Calculations on AlGa2NAs2 (I-4m2, tetragonal) with PET-OMAD-S+D3(BJ) (machine-learned potential) (remark: without LO-TO splitting) yield a highest-frequency Γ mode without LO–TO splitting of 465 cm^-1. With DFT-LDA, we obtain for ScAl2N3 (I-4m2) (remark: without LO-TO splitting) a highest-frequency Γ mode without LO–TO splitting of 763 cm^-1.